* silver tin diselenide (AgSnSe2) (I4_1/amd): r2SCAN+rVV10 cell volume V 363.8 Å³, number of formula units Z 4, volume per atom 22.74 Å³
* lithium nickel orthosilicate (Li2NiSiO4) (Pmn2_1): DFT-r2SCAN volume of the conventional unit cell 159.0 Å³, number of formula units Z 2
* GaAlBP3 (C222_1): MACE-MPA-0 (machine-learned potential) unit cell volume (Z = 4) 418.5 Å³
* Sc2InAlN4 (P2/m): DFT-PBE volume of the conventional unit cell (8 atoms) 89.61 Å³
* La12PdBi6Se5 (C2/m): r2SCAN+rVV10 cell volume (Z = 2) 1541 Å³
* Hf3Te2Se (R32): DFT (LDA) volume of the conventional unit cell (hexagonal axes) 377.7 Å³, number of atoms in the cell 18
* Ba3Mg3In2Ga (P-62m): DFT-HSE06 conventional cell volume (9 atoms) 296.4 Å³
* ZrTiSn2Te8 (P2/m): vdW-DF-cx volume of the conventional unit cell 372.5 Å³, number of atoms in the cell 12
* Cs2U3(HPO3)4(PO4)2 (C2/m): r2SCAN+U unit-cell volume 1103 Å³, number of formula units Z 2, volume per atom 15.76 Å³
* manganese monophosphide (MnP) (Pnma): DFT-PBEsol volume of the conventional unit cell 88.56 Å³, number of atoms in the cell 8
* Al3In2NAs4 (Imm2): r2SCAN+rVV10 unit cell volume 433.5 Å³, number of atoms in the cell 20
* CuZn2AlSe4 (I-42m): DFT-r2SCAN volume of the unit cell (16 atoms) 354.7 Å³
* ScVAsSe2 (P2/m): r2SCAN+rVV10 volume of the unit cell 1674 Å³, number of formula units Z 16, volume per atom 20.93 Å³
* K2PbBe2F8 (R-3m): DFT-r2SCAN unit cell volume (hexagonal axes) 517.1 Å³, number of formula units Z 3
* ZrWGe (P4/nmm): DFT-r2SCAN unit cell volume 106.5 Å³, number of formula units Z 2
* WNi2Cu (Fm-3m): DFT-PBEsol volume of the conventional unit cell 190.8 Å³, number of formula units Z 4